Computed values

tetragonal ordered BaZr0.75Ti0.25O3 in P4/mmm, No. 123 was studied in derived from a search for surface states (r2SCAN) (remark: may differ on a face or cut of like energy; the crystal distorts in a learned potential), where its surface band gap as a percentage of the bulk gap at the semi-local level equals 59 %.